Task: estimate the r2SCAN meta-GGA result for SrZn(OH)4·H2O in P-1, #2.
Answer: G 13.1 GPa, Young modulus 35.3 GPa, Poisson's ratio σ 0.35, theoretical density 3.06 g cm⁻³, bulk modulus under hydrostatic loading 37.0 GPa and universal anisotropy index A^U 1.4